DFT results

| formula | symmetry | system | functional | remark | result |
|---|---|---|---|---|---|
| MnCrWNb | F-43m, No. 216 | - | DFT (r2SCAN) | - | average QTAIM charge of Nb 0.83 e; average QTAIM charge of W -0.40 e; average QTAIM charge of Cr 0.00 e; average QTAIM charge of Mn -0.43 e |
| ordered Cu3Al0.5Ga0.5 | P-6m2, No. 187 | - | PET-MAD-S 1.6 (machine-learned potential) | - | shear modulus (VRH average) 65.70 GPa; Hill-averaged Young's modulus 168.7 GPa; stiffness matrix element C11 218.6 GPa; stiffness matrix element C12 101.9 GPa; stiffness matrix element C13 70.57 GPa; stiffness matrix element C33 249.2 GPa |
| CaLa2Cu2ZnSb4 | I-42d | - | DFT (r2SCAN) | - | calculated bandgap 0.18 eV |
| RbSbP2O8 | P-3, No. 147 | - | DFT (r2SCAN) | - | electron effective mass in the ab plane 0.95 m0; effective electron mass in the c direction 1.7 m0 |
| ordered RbMg0.5Cd0.5F3 | P4/mmm, No. 123 | neutral Rb monovacancy (V_Rb), 40-atom supercell | r2SCAN+D3(BJ)-ATM | doubtful: the moment doesn't fit the electron count, so bands are partly filled on this k-mesh | calculated width of the largest electronic gap close to E_F 5.600 eV; calculated energy of the lowest unoccupied state relative to the highest occupied state 0.000 eV |
| AlYBa2S5 | Cmc2_1, No. 36 | T/K = 600 | r2SCAN+rVV10 | - | intragrain lattice thermal conductivity along a for a grain size of 100 nm 2.0 W/(m K); κ_L ∥ b (within one 100 nm grain) 0.58 W/(m K); lattice thermal conductivity along the c axis within a single 100 nm grain 0.82 W/(m K) |
| BaTm2CoO5 | Pnma | (001) surface, ending in Co over 2 O | r2SCAN+U | - | vertical relaxation of surface cobalt (negative towards the centre of the slab) 0.01 Å |
| Sr3SbBO3 | P6_3/mmc, No. 194 | - | an estimate of Ce³⁺'s light (r2SCAN+U ΔSCF and a learned potential's force constants, scaled to measurement) | - | estimated photon energy of 5d → 4f emission from trivalent cerium 2.55 eV |